Calculated properties

| formula | symmetry | theory | cell volume (4 atoms) [Å³] |
|---|---|---|---|
| ordered InBr0.5Cl0.5 | Pm, #6 | DFT-PBE | 131.4 |